Simulation summary

Mg$_{2}$GaAsN$_{4}$ (Pmn2$_{1}$); r2SCAN; G-modulus 83 GPa; E 212 GPa
K$_{2}$CaMgSb$_{2}$ (P$\bar{4}$m2); r²SCAN+rVV10; hull distance 12 meV/atom; cohesive energy per atom 2.76 eV/atom; density ρ 3.09 g cm⁻³; formation energy with SOC -0.852 eV/atom
Zr$_{2}$TlC MAX phase, p-type transport; HSE06 with spin–orbit coupling; Seebeck coefficient at 300 K and a carrier concentration of 1e+21 cm⁻³ 5 μV K⁻¹
SrZrO$_{3}$ (P4/mbm); r2SCAN; frequency of the highest polar LO mode 740 cm⁻¹
Ni$_{2}$AuZn$_{8}$ (C2/m); r2SCAN; G-modulus 35.7 GPa; E 97.6 GPa; Poisson's ratio (μ) 0.37; density ρ 9.44 g cm⁻³; bulk modulus under hydrostatic loading 123 GPa; universal anisotropy factor A$_{U}$ 4.0
Ba2IrAgN (P4/mmm); r²SCAN+rVV10; density of states at the Fermi level with spin-orbit coupling 0.37 per eV per atom
LaNiAsO (P4/nmm); r2SCAN; imaginary part of the interband dielectric function at 0.5 eV 2.6; imaginary part of the interband dielectric function at 0.75 eV 0.86; imaginary part of the interband dielectric function at 1 eV 0.82; imaginary part of the interband dielectric function at 1.25 eV 0.62; imaginary part of the interband dielectric function at 1.5 eV 4.0; imaginary part of the interband dielectric function at 2 eV 6.2
Ca$_{2}$NiFeO$_{6}$ (C2/m); r²SCAN+U; magnetic polarization J 0.45 T; spin polarization at E$_{F}$ 86 %